First-principles data

1. MgAlO(PO4) (P21/c, No. 14), (100) face, terminated by Mg over O, from the bulk band edges: r²SCAN E_vac − E_VBM 8.8 eV
2. Mg2CdZnO4 (I-42m), (100) surface, 9.4 Å film: HSE E_vac − E_VBM 6.9 eV
3. (010) Ta3O6N surface (Cc, No. 9): r²SCAN+rVV10 E_vac − E_VBM 6.2 eV
4. (0001) Rb2NbF6 surface (P-3m1, No. 164), terminated by Rb over 3 F, from the bulk band edges: HSE E_vac − E_VBM 4.0 eV
5. CuCrO2 (P63/mmc), (11-20) surface, ending in CuCrO2 over CuCrO2, from the bulk band edges: HSE E_vac − E_VBM 5.2 eV
6. (101) Rb2Co3S4 surface (Ibam, No. 72), terminated by S over S, from the bulk band edges: HSE E_vac − E_VBM 5.6 eV
7. SrZn2As2 (P-3m1), (10-12) surface, ending in half a plane of Sr over Zn, from the bulk band edges: HSE E_vac − E_VBM 3.3 eV
8. Ba3SbBO3 (P63/mmc), (11-28) surface: r²SCAN+rVV10 E_vac − E_VBM 2.9 eV